Formula	Method	Slope of wavenumber versus pressure for the highest mode at the Brillouin zone centre [cm⁻¹ per GPa]	Mode Grüneisen parameter of the highest-frequency zone-center phonon	dω/dP of the highest Raman-active mode [cm⁻¹ per GPa]	γ_min for Γ-point modes with ω > 50 cm⁻¹	Bulk modulus under hydrostatic pressure [GPa]	Highest Γ-point phonon frequency without LO–TO splitting [cm^-1]
tetragonal Pt2Si	DFT-PBEsol	3.50	2.35	1.52	1.92	228	341